Computed values

When Sr4ZrN4 in P-1 is calculated with DFT (r2SCAN), the density of states effective mass for electrons is 0.41 m0, the N_C (300 K) is 6.6e+18 cm^-3, the E_CB2 − E_CB1 is 0.73 eV, the hole effective mass m_h* is 2.2 m0, the hole DOS mass m_dh is 2.8 m0 and the effective density of states in the valence band at 300 K is 1.2e+20 cm^-3.